DFT results

r2SCAN+U predicts that Mn2Pr3Sb3O14 (space group R-3m) has a Weiss temperature neglecting the 4f magnetic moments of -7.5 K.